DFT results

Formula, Symmetry, Case, Theory, Result
Pd7Se2, P21/c, "(10-4) surface, ending in Se over 2 Pd", DFT (r2SCAN), surface formation energy 0.93 J/m^2
BiGaCrO₅, "C2/c, No. 15", -, r2SCAN+U, formation energy from the elements -1.83 eV/atom